Computed values

Within MACE-MPA-0+D3(BJ) (machine-learned potential), CaZnTa2N2O4 (I-42m) is found to have a volume of the conventional unit cell (Z = 2) of 238.6 Å³ and a volume per atom of 11.93 Å³.
Within r2SCAN+U, WMoO6 (P-1) is found to have a volume of the conventional unit cell (32 atoms) of 427.2 Å³.
Hf2SbS (R3m) was studied in HSE12s+SOC, where its volume of the conventional unit cell (hexagonal axes) equals 240.5 Å³ and its number of formula units Z equals 3.
SnSi2 (Fm-3m) was studied in GFN1-xTB (tight binding), where its volume of the conventional unit cell equals 261.7 Å³, its number of formula units Z equals 4 and its volume per atom equals 21.81 Å³.
rocksalt BaTe was studied in PET-OMat-S (machine-learned potential), where its volume of the conventional unit cell (Z = 4) equals 356.5 Å³.
RuNi3GeSi3 (R3) was studied in DFT (LDA), where its volume of the conventional unit cell (hexagonal axes) equals 279.9 Å³ and its number of formula units Z equals 3.
Within DFT-HSE06, CuMg3O4 (Pm-3m) is found to have a volume of the conventional unit cell (8 atoms) of 74.64 Å³.
Within DFT-PBEsol, LiPdH2 (P4/mmm) is found to have a volume of the conventional unit cell of 30.60 Å³ and a number of atoms in the cell of 4.